DFT results

Y5Zn6Zr (space group Cmmm, No. 65)
functional: DFT (r2SCAN)
principal component of the electric field gradient at the zirconium site: -1.78 ×10²¹ V/m²
(V_xx − V_yy)/V_zz at the Zr site: 0.50
Zr quadrupolar coupling constant C_Q (absolute value): 7.57 MHz
highest-frequency Zr NQR line: 2.18 MHz